Computed values

## ZnSe (110) on a SrS (100) substrate
r2SCAN+rVV10 results
work of separation per unit area: 0.324 J m⁻²
shortest interatomic distance across the interface: 2.35 Å
interfacial dipole shift: 0.799 eV

## BiOF (001) on a CdZnTe$_2$ (100) [zincblende (110)] substrate
r2SCAN+rVV10 results
work of separation per unit area: 0.31 J m⁻²
shortest interatomic distance across the interface: 2.43 Å
interfacial dipole shift: -0.57 eV